Calculated properties

At the HSE06+SOC level, electrons in Mg4Te3Se (space group P-4m2) shows a thermoelectric power (TEP) at 300 K with doping of 1e+18 per cubic centimetre of -302 uV/K, a thermoelectric power (TEP) at 300 K with doping of 1e+19 per cubic centimetre of -128 uV/K and a thermoelectric power (TEP) at 300 K with doping of 1e+20 per cubic centimetre of -35 uV/K.
At the r2SCAN+SOC level, holes in SrLaAuO3 (space group Cmcm) shows a thermoelectric power (TEP) at 300 K with doping of 1e+18 per cubic centimetre of 659 uV/K, a thermoelectric power (TEP) at 300 K with doping of 1e+19 per cubic centimetre of 461 uV/K, a thermoelectric power (TEP) at 300 K with doping of 1e+20 per cubic centimetre of 270 uV/K and a thermoelectric power (TEP) at 300 K with doping of 1e+21 per cubic centimetre of 110 uV/K.
According to r2SCAN+SOC, valence-band holes in AlAuMg2Se4 (space group I-42m) has a thermoelectric power (TEP) at 300 K with doping of 1e+18 per cubic centimetre of 713 uV/K, a thermoelectric power (TEP) at 300 K with doping of 1e+19 per cubic centimetre of 515 uV/K, a thermoelectric power (TEP) at 300 K with doping of 1e+20 per cubic centimetre of 321 uV/K and a thermoelectric power (TEP) at 300 K with doping of 1e+21 per cubic centimetre of 147 uV/K.
According to r2SCAN+SOC, electrons in the conduction band of InO8RbW2 (space group P-3m1) (remark: The electrons are so heavy that they may hop rather than move in bands, which the calculation assumes) has a thermoelectric power (TEP) at 300 K with doping of 1e+18 per cubic centimetre of -771 uV/K, a thermoelectric power (TEP) at 300 K with doping of 1e+19 per cubic centimetre of -573 uV/K, a thermoelectric power (TEP) at 300 K with doping of 1e+20 per cubic centimetre of -374 uV/K and a thermoelectric power (TEP) at 300 K with doping of 1e+21 per cubic centimetre of -171 uV/K.
According to HSE06+SOC, valence-band holes in delafossite copper indium oxide (space group R-3m) has a thermoelectric power (TEP) at 300 K with doping of 1e+18 per cubic centimetre of 757 uV/K, a thermoelectric power (TEP) at 300 K with doping of 1e+19 per cubic centimetre of 559 uV/K, a thermoelectric power (TEP) at 300 K with doping of 1e+20 per cubic centimetre of 361 uV/K and a thermoelectric power (TEP) at 300 K with doping of 1e+21 per cubic centimetre of 170 uV/K.
According to r2SCAN+SOC, valence-band holes in Bi2Ca2Se5 (space group P-3m1) (remark: The undoped crystal's own electrons and holes change the coefficient by 10 μV/K or more up to 10¹⁸ per cm³ at 600 K and up to 10¹⁹ at 900 K, and the second set's often at heavier doping and lower temperature too. Those values, of which some even have their sign reversed, hang on the gap, and on giving electrons and holes the same relaxation time. r2SCAN usually makes a gap too narrow. HSE06 gives these bands a gap of 0.72 eV) has a thermoelectric power (TEP) at 300 K with doping of 1e+18 per cubic centimetre of 409 uV/K, a thermoelectric power (TEP) at 300 K with doping of 1e+19 per cubic centimetre of 223 uV/K and a thermoelectric power (TEP) at 300 K with doping of 1e+20 per cubic centimetre of 78 uV/K.
According to r2SCAN+SOC, electrons in the conduction band of wolframite-type magnesium molybdate has a thermoelectric power (TEP) at 300 K with doping of 1e+18 per cubic centimetre of -594 uV/K, a thermoelectric power (TEP) at 300 K with doping of 1e+19 per cubic centimetre of -396 uV/K, a thermoelectric power (TEP) at 300 K with doping of 1e+20 per cubic centimetre of -210 uV/K and a thermoelectric power (TEP) at 300 K with doping of 1e+21 per cubic centimetre of -81 uV/K.
According to r2SCAN+SOC, electrons in the conduction band of CdMgS2 (space group P-4m2) has a thermoelectric power (TEP) at 300 K with doping of 1e+18 per cubic centimetre of -308 uV/K, a thermoelectric power (TEP) at 300 K with doping of 1e+19 per cubic centimetre of -132 uV/K and a thermoelectric power (TEP) at 300 K with doping of 1e+20 per cubic centimetre of -35 uV/K.
At the r2SCAN+SOC level, electrons in the conduction band of In3ScSe6Y2 (space group C2/m) (remark: The undoped crystal's own electrons and holes change the coefficient by 10 μV/K or more up to 10¹⁸ per cm³ at 600 K and up to 10¹⁹ at 900 K, and the second set's often at heavier doping and lower temperature too. Those values, of which some even have their sign reversed, hang on the gap, and on giving electrons and holes the same relaxation time. r2SCAN usually makes a gap too narrow. HSE06 gives these bands a gap of 0.95 eV) shows a thermoelectric power (TEP) at 300 K with doping of 1e+18 per cubic centimetre of -657 uV/K, a thermoelectric power (TEP) at 300 K with doping of 1e+19 per cubic centimetre of -459 uV/K, a thermoelectric power (TEP) at 300 K with doping of 1e+20 per cubic centimetre of -263 uV/K and a thermoelectric power (TEP) at 300 K with doping of 1e+21 per cubic centimetre of -82 uV/K.
At the r2SCAN+SOC level, valence-band holes in HgMgSe2 (space group P3m1) (remark: The undoped crystal's own electrons and holes change the coefficient by 10 μV/K or more up to 10¹⁸ per cm³ at 600 K and up to 10¹⁹ at 900 K, and the second set's often at heavier doping and lower temperature too. Those values, of which some even have their sign reversed, hang on the gap, and on giving electrons and holes the same relaxation time. r2SCAN usually makes a gap too narrow. HSE06 gives these bands a gap of 1.03 eV) shows a thermoelectric power (TEP) at 300 K with doping of 1e+18 per cubic centimetre of 464 uV/K, a thermoelectric power (TEP) at 300 K with doping of 1e+19 per cubic centimetre of 277 uV/K, a thermoelectric power (TEP) at 300 K with doping of 1e+20 per cubic centimetre of 142 uV/K and a thermoelectric power (TEP) at 300 K with doping of 1e+21 per cubic centimetre of 49 uV/K.
At the HSE level, valence-band holes in TbTaO4 (terbium tantalate) (space group P2/c) shows a thermoelectric power (TEP) at 300 K with doping of 1e+18 per cubic centimetre of 597 uV/K, a thermoelectric power (TEP) at 300 K with doping of 1e+19 per cubic centimetre of 400 uV/K, a thermoelectric power (TEP) at 300 K with doping of 1e+20 per cubic centimetre of 213 uV/K and a thermoelectric power (TEP) at 300 K with doping of 1e+21 per cubic centimetre of 78 uV/K.
According to r2SCAN+SOC, electrons in the conduction band of stibnite antimony(III) sulfide (space group Pnma) has a thermoelectric power (TEP) at 300 K with doping of 1e+18 per cubic centimetre of -535 uV/K, a thermoelectric power (TEP) at 300 K with doping of 1e+19 per cubic centimetre of -338 uV/K, a thermoelectric power (TEP) at 300 K with doping of 1e+20 per cubic centimetre of -152 uV/K and a thermoelectric power (TEP) at 300 K with doping of 1e+21 per cubic centimetre of -22 uV/K.
At the r2SCAN+SOC level, holes in InOBr (space group Pmmn) shows a thermoelectric power (TEP) at 300 K with doping of 1e+18 per cubic centimetre of 610 uV/K, a thermoelectric power (TEP) at 300 K with doping of 1e+19 per cubic centimetre of 414 uV/K, a thermoelectric power (TEP) at 300 K with doping of 1e+20 per cubic centimetre of 241 uV/K and a thermoelectric power (TEP) at 300 K with doping of 1e+21 per cubic centimetre of 123 uV/K.
At the HSE06+SOC level, electrons in the conduction band of BaReH9 (barium nonahydridorhenate) (space group P6_3/mmc) shows a thermoelectric power (TEP) at 300 K with doping of 1e+18 per cubic centimetre of -540 uV/K, a thermoelectric power (TEP) at 300 K with doping of 1e+19 per cubic centimetre of -343 uV/K and a thermoelectric power (TEP) at 300 K with doping of 1e+20 per cubic centimetre of -158 uV/K.
At the r2SCAN+SOC level, valence-band holes in NaNbS2 (space group P6_3/mmc) (remark: The undoped crystal's own electrons and holes change the coefficient by 10 μV/K or more up to 10¹⁹ per cm³ at 900 K, and the second set's often at heavier doping and lower temperature too. Those values hang on the gap, and on giving electrons and holes the same relaxation time. r2SCAN usually makes a gap too narrow. HSE06 gives these bands a gap of 1.12 eV) shows a thermoelectric power (TEP) at 300 K with doping of 1e+18 per cubic centimetre of 437 uV/K, a thermoelectric power (TEP) at 300 K with doping of 1e+19 per cubic centimetre of 243 uV/K and a thermoelectric power (TEP) at 300 K with doping of 1e+21 per cubic centimetre of 48 uV/K.
According to r2SCAN+SOC, valence-band holes in GePtS3 (space group C2/m) has a thermoelectric power (TEP) at 300 K with doping of 1e+18 per cubic centimetre of 525 uV/K and a thermoelectric power (TEP) at 300 K with doping of 1e+19 per cubic centimetre of 328 uV/K.